| crystal | space group | theory | current spin polarization P (majority minus minority) [%] | smallest unscreened plasma frequency for any polarisation direction [eV] | max. eigenvalue of the ω_p tensor [eV] | ρλ product [10⁻¹⁶ Ω m²] | (ρλ)_min (best transport axis) [10⁻¹⁶ Ω m²] | ρλ figure of merit along the least favorable axis [10⁻¹⁶ Ω m²] |
|---|---|---|---|---|---|---|---|---|
| intermetallic CaNiIn2 | Cmcm, #63 | DFT-r2SCAN | 0.00 | 3.71 | 5.24 | 15.0 | 12.0 | 21.4 |